Compound & Space group & Case & Theory & Defect formation energy at mid-gap under the most favorable growth conditions [eV] \\
\hline
BP (boron monophosphide) & P6$_3$mc, no. 186 & hydrogen in an interstitial position (H$_{\mathrm{i}}$) & the study of a defect (r2SCAN, against HSE06's band edges) & 3.44 \\
orthorhombic barium titanium oxide & - & silver in an interstitial position (Ag$_{\mathrm{i}}$) & the study of a defect (r2SCAN, against HSE06's band edges) & 5.61 \\
CdGa$_4$As$_4$Se & R3m, no. 160 & zinc-on-gallium substitution (Zn$_{\mathrm{Ga}}$) & the study of a defect (r2SCAN, against HSE06's band edges) & 0.01 \\
α-aluminium oxide & R$\bar{3}$c, no. 167 & beryllium-on-aluminum substitution (Be$_{\mathrm{Al}}$) & the study of a defect (r2SCAN, against HSE06's band edges, with one trapped carrier's self-interaction removed) & 0.34 \\
GaAl6Sb7 & R3 & interstitial H & the study of a defect (r2SCAN+rVV10, against HSE06's band edges) & 1.64 \\
LiBe$_2$InTe$_4$ & Pmn2$_1$, no. 31 & sodium-on-beryllium substitution (Na$_{\mathrm{Be}}$) & the study of a defect (r2SCAN, against HSE06's band edges) & 0.37 \\
PNF$_2$ & Cmc2$_1$, no. 36 & germanium-on-phosphorus substitution (Ge$_{\mathrm{P}}$) & the study of a defect (r2SCAN+rVV10, against HSE06's band edges, with one trapped carrier's self-interaction removed) & 2.08 \\
Ag$_2$CdGeS$_4$ & Pna2$_1$, no. 33 & vanadium-on-germanium substitution & the study of a defect (r2SCAN, against HSE06's band edges) & 0.50 \\